DFT results

When free holes in hexagonal Na₃P is calculated with r2SCAN+SOC (remark: The undoped crystal's own electrons and holes change the coefficient by 10 μV/K or more up to 10¹⁸ per cm³ at 900 K, and the second set's often at heavier doping and lower temperature too. Those values hang on the gap, and on giving electrons and holes the same relaxation time. r2SCAN usually makes a gap too narrow. HSE06 gives these bands a gap of 1.08 eV), the Seebeck coefficient α for a doping density of 1e+18/cm³ at 900 K is 377 uV/K, the Seebeck coefficient α for a doping density of 1e+19/cm³ at 900 K is 622 uV/K, the Seebeck coefficient α for a doping density of 1e+20/cm³ at 900 K is 431 uV/K and the Seebeck coefficient α for a doping density of 1e+21/cm³ at 900 K is 236 uV/K.
We ran r2SCAN+U on LiTiVO₄ (space group No. 74) and found that its G is 72 GPa and its Young's modulus (Y) is 183 GPa.
We ran r2SCAN+rVV10 on Bi₂Al₄O₉(010) on SnO₂(100) and found that its work of separation (WoS) is 0.575 J/m2, its shortest interfacial contact distance is 2.19 Å and its interfacial dipole shift is -1.47 eV.
When CaLaCu₂O₅ (space group No. 123) is calculated with r2SCAN meta-GGA, the PDOS(EF) of calcium 3d orbitals per eV per atom of Ca is 0.009, the PDOS(EF) of lanthanum 5d orbitals per eV per atom of La is 0.001, the PDOS(EF) of lanthanum 4f orbitals per eV per atom of La is 0.001, the PDOS(EF) of copper 3d orbitals per eV per atom of Cu is 0.11 and the PDOS(EF) of oxygen 2p orbitals per eV per atom of O is 0.074.
When In3AlSbP3 (space group Pmm2) (on the lattice of In3AlAsP3) is calculated with r2SCAN meta-GGA, the frequency of the lowest Γ-point optical mode (negative values denote imaginary frequencies) is 60.19 cm^-1.
We ran r2SCAN+rVV10 with HSE06 band edges on the Sr₂Sn(001)/MgGeAs₂(110) heterojunction and found that its valence band offset of Sr₂Sn with respect to MgGeAs₂ is 0.99 eV and its conduction band offset of Sr₂Sn with respect to MgGeAs₂ is 0.01 eV.
We ran r2SCAN meta-GGA on SrBiO₃ (space group No. 12) and found that its me* (DOS) is 0.38 m0, its effective density of states at the conduction band edge at room temperature is 6e+18 cm^-3, its splitting between the lowest and second-lowest conduction bands is 3.90 eV, its hole effective mass is 0.89 m0, its DOS effective mass m*_DOS (holes) is 2.5 m0 and its effective density of states for holes at room temperature is 9.8e+19 cm^-3.
When Cs₂CuHgBr₆ (space group No. 139) is calculated with r2SCAN+U+rVV10, the magnetization M is 0.00 Bohr magnetons per atom.